Calculated properties

Formula	Space group	System	Method	Result
orthorhombic MgTiN2	Pnma	-	HSE06	calculated minimum direct band gap 1.67 eV; calculated density 3.66 g/cm^3; E_hull (compound itself excluded from the hull) 42 meV/atom
orthorhombic Sc5Pd6Al	Immm	-	r2SCAN	unscreened Drude ħω_p 4.84 eV; lowest of the three principal unscreened plasma energies 4.30 eV; lowest bulk plasmon energy 11.72 eV; −Re(ε)/Im(ε) at a wavelength of 633 nm 0.72; solar absorptance at zero transmittance 37 %; luminous transmittance T_lum for a 10 nm thin film 55 %
rhombohedral EuPaO4	R-3m	-	HSE06	calculated energy band gap 3.8 eV
monoclinic BaZn2(PO4)2	P21/c	-	HSE06	net spin moment 0.0 Bohr magnetons per atom
monoclinic ZrTa8Nb2	C2/m	(001)-oriented surface, d_slab = 21.4 Å	HSE06	DOS near E_F (about ±0.2 eV) 1.038 states/eV per atom
CoCr2Se4	C2/m	-	r2SCAN	elastic stiffness C46 2.5 GPa
monoclinic Na3BiSc2Se6	C2/m	-	r2SCAN	E_form -1.5 eV per atom
triclinic C6H12Cl2HgN4Se3	P-1	-	HSE06+D3	calculated density 2.815 g/cm^3; avg. NN distance r_NN 1.319 Å; length of lattice vector a 8.184 Å; b 8.419 Å; c 12.37 Å; mean first-shell distance ⟨R⟩ for the Se site 1.828 Å
orthorhombic Sr4CuGa3	Pmm2	-	r2SCAN	elastic stiffness C44 20.8 GPa; elastic stiffness C55 10.5 GPa; elastic stiffness C66 18.0 GPa
trigonal AcNpTiO6	P312	-	r2SCAN	ΔE_hull 67 meV/atom; cohesive energy (E_coh) 6.74 eV per atom; calculated density 7.37 g/cm^3; formation enthalpy with spin-orbit coupling -3.449 eV per atom
tetragonal TaPd6Pt	I4/mmm	-	r2SCAN	minimum palladium–platinum bond distance d_min 2.74 Å; minimum tantalum–palladium bond distance d_min 2.74 Å; closest Pd–Pd contact distance 2.79 Å
monoclinic Na3TeCl7	Cm	-	r²SCAN+rVV10	ΔE_hull 72 meV/atom; cohesive energy (E_coh) 2.84 eV per atom; calculated density 2.46 g/cm^3; formation enthalpy with spin-orbit coupling -1.459 eV per atom
CeIrSb	Pnma	-	r2SCAN	mean atoms-in-molecules (AIM) charge on Ce 1.51 e; mean atoms-in-molecules (AIM) charge on Ir -1.39 e; mean atoms-in-molecules (AIM) charge on Sb -0.12 e
D022 NbPd3	I4/mmm	at 4 GPa	PBEsol	DOS near E_F (about ±0.2 eV) 0.458 states/eV per atom; Fermi velocity averaged over the Fermi surface 4.639 10⁵ m/s
monoclinic Cu2HgGeTeS3	Cm	-	r2SCAN	average electron effective mass 0.09 m_0
rhombohedral TeSe2	R-3m	2D slab, 3L	PET-OMat-S+D3(BJ) (machine-learned potential)	cleaving energy 0.3 J/m2